DFT results

Compound, Space group, Theory, Result
tetragonal Tb2Ti3Si4, P41212, r2SCAN meta-GGA, elastic constant (C11) 210 GPa; elastic constant (C12) 78.2 GPa; elastic constant (C13) 59.4 GPa; elastic constant (C33) 246 GPa; elastic constant (C44) 80.7 GPa; elastic constant (C66) 104 GPa
orthorhombic PrPS, Pnma, r2SCAN meta-GGA, elastic constant (C11) 161 GPa; elastic constant (C12) 20.6 GPa; elastic constant (C13) 47.4 GPa; elastic constant (C22) 187 GPa; elastic constant (C23) 39.6 GPa; elastic constant (C33) 139 GPa
orthorhombic Zr3Rh2PdZn2Al, Amm2, r2SCAN meta-GGA, elastic constant (C44) 43.7 GPa; elastic constant (C55) 62.8 GPa; elastic constant (C66) 69.8 GPa
rhombohedral Ag3TiF7, R3m, r2SCAN meta-GGA, elastic constant (C11) 91.7 GPa; elastic constant (C12) 54.2 GPa; elastic constant (C13) 59.3 GPa; elastic constant (C33) 111 GPa; elastic constant (C44) 20.4 GPa; elastic constant (C14) 7.2 GPa
Dy2Sn2O7, Fd-3m, r2SCAN meta-GGA, elastic constant (C11) 341 GPa; elastic constant (C12) 115 GPa; elastic constant (C44) 98.7 GPa
monoclinic KCo(HCO2)3, C2/c, r²SCAN+U, elastic constant (C44) 19.7 GPa; elastic constant (C55) 22.4 GPa; elastic constant (C66) 11.0 GPa; elastic constant (C15) 10.7 GPa; elastic constant (C25) 9.8 GPa; elastic constant (C35) 12.9 GPa
monoclinic In3Se2S2, C2/m, r2SCAN meta-GGA, elastic constant (C46) 3.0 GPa
monoclinic Ba2RhAu, P21/m, r2SCAN meta-GGA, elastic constant (C44) 13.4 GPa; elastic constant (C55) 13.7 GPa; elastic constant (C66) 16.5 GPa; elastic constant (C15) 4.2 GPa; elastic constant (C25) -1.8 GPa; elastic constant (C35) 1.3 GPa
tetragonal LaNiGa6, P4/mmm, r2SCAN meta-GGA, elastic constant (C11) 153 GPa; elastic constant (C12) 46.9 GPa; elastic constant (C13) 63.1 GPa; elastic constant (C33) 162 GPa; elastic constant (C44) 43.8 GPa; elastic constant (C66) 41.8 GPa
zinc-blende MnSe, F-43m, r2SCAN meta-GGA, elastic constant (C11) 64.5 GPa; elastic constant (C12) 45.7 GPa; elastic constant (C44) 20.4 GPa
tetragonal BaZn2In2, I4/mmm, r2SCAN meta-GGA, elastic constant (C11) 86.5 GPa; elastic constant (C12) 16.7 GPa; elastic constant (C13) 35.5 GPa; elastic constant (C33) 79.5 GPa; elastic constant (C44) 39.8 GPa; elastic constant (C66) 28.4 GPa
Sr4Mg3Ir2, C2/m, r2SCAN meta-GGA, elastic constant (C46) -3.1 GPa
monoclinic La6Bi3Te2Se, C2/m, r²SCAN+rVV10, elastic constant (C44) 64.3 GPa; elastic constant (C55) 24.9 GPa; elastic constant (C66) 21.0 GPa; elastic constant (C15) 19.9 GPa; elastic constant (C25) -10.3 GPa; elastic constant (C35) -8.1 GPa
triclinic C14H6Ag2N2NiO10, P-1, r²SCAN+rVV10, elastic constant (C11) 58.5 GPa; elastic constant (C12) 23.2 GPa; elastic constant (C13) 23.8 GPa; elastic constant (C22) 38.4 GPa; elastic constant (C23) 27.4 GPa; elastic constant (C33) 42.1 GPa
monoclinic ZnIn2Ga6, P2/m, r2SCAN meta-GGA, elastic constant (C11) 77.3 GPa; elastic constant (C12) 40.1 GPa; elastic constant (C13) 50.8 GPa; elastic constant (C22) 85.8 GPa; elastic constant (C23) 33.2 GPa; elastic constant (C33) 82.0 GPa
MnP-type PtSi, -, r2SCAN meta-GGA, elastic constant (C44) 93.3 GPa; elastic constant (C55) 101 GPa; elastic constant (C66) 53.7 GPa
orthorhombic FeGaAl, Pmmm, r2SCAN meta-GGA, elastic constant (C44) 39.3 GPa; elastic constant (C55) 61.0 GPa; elastic constant (C66) 48.9 GPa
monoclinic Ba3Sr2Si2N6, C2/c, r2SCAN meta-GGA, elastic constant (C44) 41.2 GPa; elastic constant (C55) 38.3 GPa; elastic constant (C66) 33.4 GPa; elastic constant (C15) 1.0 GPa; elastic constant (C25) -8.4 GPa; elastic constant (C35) -8.0 GPa
orthorhombic Mg3In2Sn3, Immm, r2SCAN meta-GGA, elastic constant (C11) 72.2 GPa; elastic constant (C12) 39.7 GPa; elastic constant (C13) 33.6 GPa; elastic constant (C22) 65.7 GPa; elastic constant (C23) 46.1 GPa; elastic constant (C33) 55.7 GPa
monoclinic ScVO2(SeO3)2, P21/c, r2SCAN meta-GGA, elastic constant (C11) 69.6 GPa; elastic constant (C12) 18.6 GPa; elastic constant (C13) 16.0 GPa; elastic constant (C22) 77.1 GPa; elastic constant (C23) 23.5 GPa; elastic constant (C33) 74.9 GPa
NaHSO4·H2O, Cc, r2SCAN meta-GGA, elastic constant (C11) 52.6 GPa; elastic constant (C12) 21.0 GPa; elastic constant (C13) 16.5 GPa; elastic constant (C22) 57.2 GPa; elastic constant (C23) 19.3 GPa; elastic constant (C33) 38.8 GPa
hexagonal Nb2NiAl3, P63/mmc, r2SCAN meta-GGA, elastic constant (C11) 327 GPa; elastic constant (C12) 71.0 GPa; elastic constant (C13) 99.9 GPa; elastic constant (C33) 328 GPa; elastic constant (C44) 119 GPa
cubic Cs2PoBr6, Fm-3m, r²SCAN+rVV10, elastic constant (C11) 23.2 GPa; elastic constant (C12) 11.2 GPa; elastic constant (C44) 10.5 GPa
hexagonal Y5AuSn3, P63/mcm, r2SCAN meta-GGA, elastic constant (C11) 145 GPa; elastic constant (C12) 49.6 GPa; elastic constant (C13) 37.9 GPa; elastic constant (C33) 91.5 GPa; elastic constant (C44) 39.3 GPa
monoclinic BaBiO(BO3), C2/m, r2SCAN meta-GGA, elastic constant (C44) 17.8 GPa; elastic constant (C55) 25.0 GPa; elastic constant (C66) 21.6 GPa; elastic constant (C15) -8.6 GPa; elastic constant (C25) -2.8 GPa; elastic constant (C35) -5.6 GPa
monoclinic La2Pt6Sb, C2/m, r2SCAN meta-GGA, elastic constant (C46) -4.9 GPa
triclinic BAsO3, P-1, r²SCAN+rVV10, elastic constant (C44) 12.7 GPa; elastic constant (C55) 13.9 GPa; elastic constant (C66) 14.5 GPa; elastic constant (C14) 0.6 GPa; elastic constant (C15) 1.6 GPa; elastic constant (C16) -6.2 GPa
Hg5Re2O10, P21/c, r²SCAN+rVV10, elastic constant (C11) 59.9 GPa; elastic constant (C12) 43.8 GPa; elastic constant (C13) 35.0 GPa; elastic constant (C22) 101 GPa; elastic constant (C23) 35.2 GPa; elastic constant (C33) 41.8 GPa
triclinic ReCO4N3H6, P-1, r²SCAN+rVV10, elastic constant (C24) -1.8 GPa; elastic constant (C25) 2.0 GPa; elastic constant (C26) 5.1 GPa; elastic constant (C34) 9.2 GPa; elastic constant (C35) -0.2 GPa; elastic constant (C36) 3.8 GPa
AlPSe3S, P1, r²SCAN+rVV10, elastic constant (C24) 0.9 GPa; elastic constant (C25) -0.5 GPa; elastic constant (C26) 2.5 GPa; elastic constant (C34) -1.7 GPa; elastic constant (C35) 2.4 GPa; elastic constant (C36) -1.1 GPa
antiperovskite Sc3InN, Pm-3m, r2SCAN meta-GGA, elastic constant (C11) 227 GPa; elastic constant (C12) 56.3 GPa; elastic constant (C44) 91.8 GPa
Y5Rh, C2/m, r2SCAN meta-GGA, elastic constant (C11) 88.7 GPa; elastic constant (C12) 29.5 GPa; elastic constant (C13) 22.1 GPa; elastic constant (C22) 111 GPa; elastic constant (C23) 32.6 GPa; elastic constant (C33) 72.2 GPa